First-principles data

CaCrO4 (100) [I41/amd] with a Ba2Bi2O5 (100) [P21/c] overlayer by r2SCAN+rVV10 -> ideal work of separation (W_sep) 0.642 J m-2, shortest distance across the interface 2.32 Å, interface dipole potential -0.634 eV
Sr-Pt-Ga compound Sr3Pt3Ga8 in C2/m by DFT (r2SCAN) -> E_f -0.70 eV atom⁻¹
Ce-Mg-Rh compound CeMg2Rh3 in P-3m1 by DFT (r2SCAN) -> E_f -0.66 eV atom⁻¹
Ba-Cu-Zn compound Ba4Cu3Zn in Pmm2 by DFT (r2SCAN) -> V/N 35.6 Å³ per atom
calcium thallium nitride Ca3TlN in Pm-3m by DFT (r2SCAN) -> plasma energy 3.82 eV, RMS Fermi velocity 4.90 ×10⁵ m/s, electrical resistivity times electron MFP 17.1 ×10⁻¹⁶ Ω m²
silver gallium molybdenum oxide AgGaMo2O8 in P-3m1 by DFT (r2SCAN) -> ΔE_hull 26 meV/atom, cohesive energy 5.14 eV atom⁻¹, volumetric mass density 4.72 g/cc
AgGe2SbTe4 in R-3m, temperature: 600, bands: hse06, doping: 21 by Boltzmann transport in two models of scattering (r2SCAN's bands fitted to HSE06's, with spin-orbit coupling) -> dual-sign Seebeck coefficient at 600 K 7 μV K⁻¹
Ba3Sr3Ca2 in Immm by DFT (r2SCAN) -> number of 5p electrons per barium atom in filled states 6.0, occupied Ba 5p band center relative to the Fermi level -14.70 eV